NaCl-type tin monosulfide | GGA-PBEsol (remark: doubtful) | ΔE relative to Pnma: 35.05 meV atom⁻¹